Computed values

r2SCAN meta-GGA predicts that Na2 P3 (Fmmm) has a unit cell volume of 879.6 Å³ and a number of atoms in the cell of 40.

MACE-MPA-0 (machine-learned potential) predicts that Ca1 Fe1 O1 S1 (Cmc21) has a unit cell volume of 299.9 Å³ and a number of atoms in the cell of 16.

DFT (PBE) gives Nb5 Rh1 (P63/mmc) a unit cell volume (12 atoms) of 217.0 Å³.

r2SCAN meta-GGA gives Ru4GeSi3 (R3) a unit cell volume (hexagonal axes) of 321.0 Å³, a number of atoms in the cell of 24 and a volume per atom of 13.37 Å³.